First-principles data

When Ba6Zn5Ga5Si2 in P-6m2 is calculated with r2SCAN, the calculated band-gap energy is 0.00 eV.
We ran rev-vdW-DF2 on InGaS2 in R3m and found that its atomic volume is 24.1 Å³/atom.
When Ti4C3N in R-3m (+1.5% biaxial strain in the (0001) plane) is calculated with PBE, the lattice strain perpendicular to the (0001) planes is -0.709 %.
When Ba2Hg in I4/mmm is calculated with PBEsol, the electron-phonon-coupling-weighted log-average phonon energy is 6.1 meV, the London penetration depth λ_L in the clean limit is 65 nm, the clean-limit coherence length is 1568 nm and the twice the first moment of the Eliashberg function α²F(ω) is 22 meV².
When ZnHgSe2 in P3m1 is calculated with PET-OMat-S (machine-learned potential), the elastic tensor component C44 is 17.24 GPa, the ν_VRH is 0.325, the longitudinal wave speed c_L in a polycrystal is 3.337 km s⁻¹, the transverse elastic wave velocity in the polycrystal is 1.698 km s⁻¹ and the elastic Debye temperature θ_D is 188.6 K.
We ran PBE+D3(BJ) on an atomically thin sheet of MoReS4 in Pmma (2-layer) and found that its cleavage energy E_cl is 0.60 J m⁻².
When GeSnO2 in P4mm is calculated with HSE06@PBE, the calculated band-gap energy is 1.64 eV.
When magnesium hexafluorostannate (MgSnF6) in R-3 is calculated with r2SCAN, the ρ is 3.98 g/cm3, the decomposition energy (negative if stable) is -94 meV atom⁻¹ and the cohesive energy (E_coh) is 4.45 eV/atom.